DFT (r2SCAN) run on tetragonal Ga₄Au₄Ca in P4₂/nmc, #137 finished: ρλ along the worst axis = 25.6 ×10⁻¹⁶ Ω m²
DFT (r2SCAN) run on monoclinic Fe₂Y₂Si₂B in C2/m, #12 finished: ρλ along the worst axis = 92.1 ×10⁻¹⁶ Ω m²
DFT (r2SCAN) run on trigonal TiHf₃C₂Sb₂ in P3m1, #156 finished: ρλ along the worst axis = 22.0 ×10⁻¹⁶ Ω m²
DFT (r2SCAN) run on tetragonal Pd₄BaAs₃ in P4/mmm, #123 finished: ρλ along the worst axis = 67.7 ×10⁻¹⁶ Ω m²
DFT (r2SCAN) run on orthorhombic NiHf₃C in Cmcm, #63 finished: ρλ along the worst axis = 36.3 ×10⁻¹⁶ Ω m²
r²SCAN+rVV10 run on trigonal TaTi₂Se₆ in P-31m, #162 finished: ρλ along the worst axis = 161 ×10⁻¹⁶ Ω m²
DFT (r2SCAN) run on monoclinic Sc₆P₂OS₃ in C2/m, #12 finished: ρλ along the worst axis = 31.3 ×10⁻¹⁶ Ω m²
DFT (r2SCAN) run on tetragonal Ga₄Rh₅Nb in P4/mmm, #123 finished: ρλ along the worst axis = 20.4 ×10⁻¹⁶ Ω m²